DFT results

## hcp Ru [P63/mmc]
HSE12s results
unit cell volume (2 atoms): 26.03 Å³

## SrMg2As2 [C2/m]
r2SCAN meta-GGA results
cell volume V (10 atoms): 250.0 Å³

## RuPO4 [Cmcm]
r2SCAN meta-GGA results
unit cell volume: 262.1 Å³
number of atoms in the cell: 24

## GaB3N4 [Imm2]
rev-vdW-DF2 results
unit cell volume: 168.0 Å³
number of formula units Z: 2
volume per atom: 10.50 Å³